First-principles data

HSEsol predicts that Mg₃Mo₂O₉ in #62 has a conventional cell volume (Z = 4) of 778.4 Å³.
rigid-ion Morse (force field) gives Ba₄MgO₁₅Zr₅ in #65 a volume of the conventional unit cell of 730.2 Å³ and a number of atoms in the cell of 50.
PBEsol gives C₅Ti₆ in #164 a cell volume V of 118.2 Å³ and a number of formula units Z of 1.
HSE06 predicts that Ag8Al in I4/mmm has a unit-cell volume (Z = 2) of 313.1 Å³.
r²SCAN gives HfTiZr4Si4 in P4/m a unit cell volume of 180.9 Å³, a number of formula units Z of 1 and a volume per atom of 18.09 Å³.
r²SCAN predicts that Ir₂TiZn in #225 has a cell volume of 224.8 Å³ and a number of formula units Z of 4.
r²SCAN+rVV10 predicts that Ce₃Rb₄S₈Sm in #166 has a unit-cell volume (hexagonal axes, 48 atoms) of 1405 Å³.
PBE gives CdSSeZn in #156 a unit cell volume (4 atoms) of 99.35 Å³.
r²SCAN+rVV10 predicts that Au₂CrO₂ in #164 has a conventional cell volume of 64.53 Å³, a number of formula units Z of 1 and a volume per atom of 12.91 Å³.
r²SCAN gives NaLi2S in P-3m1 a unit cell volume (Z = 2) of 173.7 Å³.
LDA predicts that Ag2Se in Fm-3m has a volume of the unit cell (12 atoms) of 240.4 Å³.
r²SCAN+rVV10 gives FeCl3·2H2O in C2/m a unit-cell volume (Z = 2) of 263.6 Å³.
r²SCAN+rVV10 predicts that CaCl₄Mg in #10 has a unit cell volume of 149.1 Å³, a number of formula units Z of 1 and a volume per atom of 24.85 Å³.
HSEsol predicts that AuCsPd₂Se₄ in #12 has a unit-cell volume of 473.3 Å³, a number of formula units Z of 2 and a volume per atom of 29.58 Å³.
r²SCAN predicts that Ba₂GaIr in #59 has a unit cell volume of 256.3 Å³ and a number of atoms in the cell of 8.
MACE-MPA-0 (machine-learned potential) predicts that SrAl₂Si₂O₈ (strontium aluminosilicate) in #147 has a volume of the conventional unit cell of 183.6 Å³ and a number of atoms in the cell of 13.